DFT results

formula, space group, method, volume of the unit cell [Å³], number of formula units Z, volume per atom [Å³]
Be2Zn5Hg3Te10, Pm, DFT (r2SCAN), 586.5, 1, 29.33